DFT results

formula & space group & method & result \\
\hline
orthorhombic AlGa2Sb3 & Imm2 & r2SCAN meta-GGA & volume of the conventional unit cell 348.6 Å³; number of formula units Z 2 \\
hexagonal AgAuSn2 & P-6m2 & PET-OMat-S (machine-learned potential) & volume of the unit cell (8 atoms) 192.0 Å³ \\
hexagonal Ba2O9SrZr3 & P6_3/mmc & MACE-MPA-0 (machine-learned potential) & unit cell volume 473.6 Å³; number of atoms in the cell 30 \\
tetragonal Pd5SeY & P4/mmm & DFT (PBEsol) & conventional cell volume (7 atoms) 117.6 Å³ \\
AlBMo MAB phase & - & r2SCAN meta-GGA & cell volume (Z = 4) 138.6 Å³; volume per atom 11.55 Å³ \\
cubic sodium monosulfide & - & DFT (PBE) & cell volume 281.8 Å³; number of formula units Z 4 \\
Mg6PtGa & I4/mmm & r2SCAN meta-GGA & conventional cell volume 308.6 Å³; number of atoms in the cell 16; volume per atom 19.29 Å³ \\
Pb2O3 & P2/m & r2SCAN meta-GGA & unit-cell volume 505.2 Å³; number of atoms in the cell 30 \\